DFT results

r2SCAN+rVV10 predicts that KNpPuCl6 (P-31c, trigonal) has a me* (DOS) of 11 m₀, an effective density of states in the conduction band at 300 K of 9.2e+20 per cm³, a separation between the lowest conduction band and the next one of the same spin of 0.00 eV, a separation between the spin-up and spin-down conduction band minima of 0.88 eV, a hole mass of 47 m₀ and a density of states effective mass of holes of 11 m₀.
HSE12+SOC predicts that Hf2AgN (P63/mmc, hexagonal) has a DOS near EF (about ±0.4 eV) of 0.278 states/eV per atom.